Computed values

compound & symmetry & functional & N(E$_F$) [per eV per atom] \\
\hline
trigonal BaSrNi$_3$ & P3m1 & r2SCAN+rVV10 & 0.66 \\
tetragonal Sc$_2$TiAl$_9$ & P4/mmm & DFT (r2SCAN) & 0.30 \\
tetragonal Sr$_2$ScPd$_4$Sb$_3$ & P$\bar{4}$m2 & DFT (r2SCAN) & 0.61 \\
monoclinic La$_4$Pd$_2$In$_5$ & P2/m & DFT (r2SCAN) & 0.65 \\
orthorhombic Sc$_6$FeRu$_5$ & Immm & DFT (r2SCAN) & 0.59 \\
orthorhombic Rh$_4$ZnGa$_3$ & Pmmm & DFT (r2SCAN) & 0.18 \\
trigonal InTi$_3$S$_6$ & P$\bar{3}$m1 & r2SCAN+rVV10 & 0.31 \\
hexagonal Sc$_2$PtAl$_3$ & P6$_3$/mmc & DFT (r2SCAN) & 0.62 \\
orthorhombic Zr$_3$Rh$_2$PdIn$_2$Al & Amm2 & DFT (r2SCAN) & 0.47 \\
trigonal BiPtGaO$_6$ & P$\bar{3}$1c & DFT (r2SCAN) & 0.14 \\
orthorhombic BaEu$_2$Mn$_2$O$_7$ & Cmcm & r2SCAN+U & 0.62 \\
hexagonal Lu$_5$Si$_3$B & P6$_3$/mcm & DFT (r2SCAN) & 0.67 \\